compound & space group & system & functional & remark & result \\
\hline
BaYCuO3 & Cmcm & - & r2SCAN meta-GGA & - & electric field gradient V$_{zz}$ at Ba 9.90 ×10²¹ V/m²; Ba quadrupolar asymmetry parameter η$_{Q}$ 0.19; size of the Ba NMR quadrupolar coupling C$_{Q}$ 56.5 MHz; highest-frequency Ba NQR line 28.4 MHz; electric field gradient V$_{zz}$ at Y 11.0 ×10²¹ V/m²; Y quadrupolar asymmetry parameter η$_{Q}$ 0.67 \\
YMg$_{4}$Rh$_{2}$ & P4$_{2}$/mnm & - & r2SCAN meta-GGA & - & N_4d(E$_{F}$) of Y in states/(eV·Y atom) 0.76; N_4d(E$_{F}$) of Rh in states/(eV·Rh atom) 0.40 \\
Sr3Ca3Ge10 & C2 & - & r2SCAN meta-GGA & - & atomic volume 24 Å3/atom \\
Y$_{2}$LaCu & P4mm & - & PET-OMat-S (machine-learned potential) & - & elastic constant C$_{44}$ 24.84 GPa; Poisson's ratio (Hill) 0.300; longitudinal wave velocity of the polycrystalline aggregate 3.433 km s⁻¹; S-wave velocity of the polycrystalline material 1.835 km s⁻¹; Debye temperature (elastic) 200.2 K \\
YAlTeO$_{6}$ & P$\bar{3}$1c & Al-site vacancy (V$_\text{Al}$), at the defect's most favorable μ limit & r²SCAN with HSE06 band edges & - & formation energy (E$_{F}$ = E$_{g}$/2) 4.22 eV \\
Mg$_{3}$Ga$_{2}$O$_{6}$ & R3m & - & DFT (PBEsol) & - & optical anisotropy Δn (n$_{e}$ − n$_{o}$) -0.061 \\
CaGe2O5 & Pbam & Sb on Ge's site, site 4e at 0 0 0.25, in the growth that favours it most & r²SCAN with HSE06 band edges & further charges may be stable & formation energy at the VBM for charge state +1 -2.52 eV; formation energy at the VBM for charge state -1 6.70 eV \\
CsRb$_{2}$KS$_{2}$ & P$\bar{4}$m2 & +3.6% [100] uniaxial strain & DFT (PBEsol) & - & lowest optical phonon frequency at Γ (imaginary shown as negative) 43.75 cm⁻¹; relative permittivity ε$_{r}$ (electronic contribution, averaged over directions) 3.344; n$_{∞}$ (orientational average) 1.829 \\
CoMoF$_{6}$ & R$\bar{3}$ & - & r²SCAN+U & - & density 4.19 g/cm3 \\
K$_{2}$SeI$_{6}$ & I4/m & - & r²SCAN+rVV10 & - & in-plane electron effective mass m*$_{ab}$ 0.71 mₑ; electron m* (∥ c) 0.49 mₑ \\
Mg$_{14}$NiMnO$_{16}$ & P4/mmm & at 600 kelvin & r²SCAN+U & - & cubic anharmonicity of the forces at classical thermal amplitudes as a percentage of the harmonic term 18; percent of heat-carrying phonon scattering due to four-phonon processes 9 \\
RuB$_{2}$/3C-SiC(110) interface & - & - & r2SCAN meta-GGA & - & energy per unit interface area 2.51 J/m2 \\
Ba$_{5}$B$_{4}$TeO$_{14}$ & P4/mnc & - & r2SCAN meta-GGA & - & average electron effective mass 1.00 mₑ \\
La$_{4}$Si$_{7}$ & C222$_{1}$ & - & r2SCAN meta-GGA & - & free-carrier plasma frequency 2.06 eV; root-mean-square Fermi velocity 2.87 ×10⁵ m/s; figure of merit ρ$_{0λ}$ 35.9 ×10⁻¹⁶ Ω m²; lowest free-carrier plasma energy 2.01 eV; highest plasma frequency ω$_{p}$ in any direction 2.12 eV; ρλ along the most favorable axis 33.1 ×10⁻¹⁶ Ω m² \\
Mn$_{3}$W$_{2}$O$_{8}$ & C2/c & - & r²SCAN+U & - & bulk elastic modulus 115 GPa \\
Be$_{2}$Mn$_{2}$Al$_{3}$Rh$_{5}$Se$_{16}$ & P2/m & - & r2SCAN meta-GGA & - & blueshift of the highest-frequency Raman-active mode under 1% linear compression 28.3 cm⁻¹ \\